{"formula": "Rb₂CdZn₂Se₄", "sg": "C2/m, monoclinic", "xc": "r2SCAN+rVV10", "unit cell volume (Z = 2) [Å³]": 481.1}
{"formula": "CdZn₅S₄Se₂", "sg": "P3m1, trigonal", "xc": "PET-OMat-S (machine-learned potential)", "unit cell volume [Å³]": 267.2, "number of atoms in the cell": 12, "volume per atom [Å³]": 22.26}
{"formula": "FeRuSi₂", "sg": "P4/mmm, tetragonal", "xc": "SOGGA11", "unit cell volume (4 atoms) [Å³]": 47.48, "volume per atom [Å³]": 11.87}
{"formula": "B2 LaMg", "sg": "Pm-3m", "xc": "DFT (PBE)", "unit cell volume (2 atoms) [Å³]": 62.47}
{"formula": "Ti₅Fe₄Au", "sg": "P4/mmm, tetragonal", "xc": "MACE-MPA-0 (machine-learned potential)", "unit cell volume [Å³]": 138.5, "number of atoms in the cell": 10}
{"formula": "Cs₃AuCl₂", "sg": "I4/mmm, tetragonal", "xc": "HSE06 hybrid DFT", "unit cell volume [Å³]": 552.1, "number of formula units Z": 2}
{"formula": "BiSbSTe₂", "sg": "R3m, rhombohedral", "xc": "optB88-vdW", "unit cell volume (hexagonal axes, 15 atoms) [Å³]": 487.2}
{"formula": "CaGaSiH", "sg": "P3m1", "xc": "DFT-LDA", "unit cell volume (4 atoms) [Å³]": 63.53}
{"formula": "CsNa₂P", "sg": "R3̄m, rhombohedral", "xc": "DFT (PBEsol)", "unit cell volume (hexagonal axes) [Å³]": 378.3, "number of atoms in the cell": 12}
{"formula": "Pb₃Zn₂S₅", "sg": "C2/m, monoclinic", "xc": "DFT (PBEsol)", "unit cell volume [Å³]": 485.0, "number of formula units Z": 2, "volume per atom [Å³]": 24.25}
{"formula": "LiAlSi₅", "sg": "Cmc2₁, orthorhombic", "xc": "r2SCAN meta-GGA", "unit cell volume [Å³]": 558.9, "number of formula units Z": 4, "volume per atom [Å³]": 19.96}
{"formula": "YAgTeSe", "sg": "Cmm2", "xc": "DFT (PBEsol)", "unit cell volume (16 atoms) [Å³]": 410.8}